r2SCAN shifted to the HSE06 gap predicts that monoclinic Rb5UO6 [C2/m] has a refractive index at 589 nm (along b) of 1.82, a refractive index at 589 nm (along a) of 1.83 and a refractive index at 589 nm (perpendicular to the ab plane) of 2.30.

DFT-r2SCAN predicts that LiCaNpO5 [C2/c] has a hole mass (along b) of 2.0 m_e, a hole mass (at 18° from a) of 2.2 m_e and a hole mass (at 18° from the normal to the ab plane) of 4.5 m_e.